Calculations on orthorhombic La2Pd4Zn5 (Fmmm, No. 69) with DFT-r2SCAN yield an electronic density of states at the Fermi level N(EF) of 0.43 per eV per atom.